{"compound": "C (carbon)", "space_group": "Fd3̄m", "system": "under 12 GPa", "method": "DFT-PBEsol", "direction-averaged CLTE at 300 K [10⁻⁶/K]": 0.872, "mean Gruneisen parameter ⟨γ⟩ (300 K)": 0.708, "C_p(300 K) [J/(mol K)]": 6.036, "S at 298.15 K [J/(mol K)]": 2.289, "lab value": "C (diamond, Fd-3m) at ambient pressure: linear thermal expansion coefficient = 1 10⁻⁶/K (300 K, type IIa), Grüneisen parameter = 1.1 (derived from expansion, compressibility and heat capacity), heat capacity = 6.25 J/(mol K), standard entropy = 2.4 J/(mol K) (298 K)"}
{"compound": "B2 BePd", "space_group": "Pm-3m", "method": "PET-OMAD-S (machine-learned potential)", "direction-averaged CLTE at 300 K [10⁻⁶/K]": 11.78, "mean Gruneisen parameter ⟨γ⟩ (300 K)": 1.912, "C_p(300 K) [J/(mol K)]": 43.40, "S at 298.15 K [J/(mol K)]": 48.42}
{"compound": "CsCl-type HfRu", "method": "PET-OMAD-S (machine-learned potential)", "direction-averaged CLTE at 300 K [10⁻⁶/K]": 6.742, "mean Gruneisen parameter ⟨γ⟩ (300 K)": 1.661, "C_p(300 K) [J/(mol K)]": 47.98, "S at 298.15 K [J/(mol K)]": 67.98}
{"compound": "cubic antiperovskite Sr₃NSb", "method": "DFT-PBEsol", "direction-averaged CLTE at 300 K [10⁻⁶/K]": 12.99, "mean Gruneisen parameter ⟨γ⟩ (300 K)": 1.362, "C_p(300 K) [J/(mol K)]": 119.60, "S at 298.15 K [J/(mol K)]": 196.15}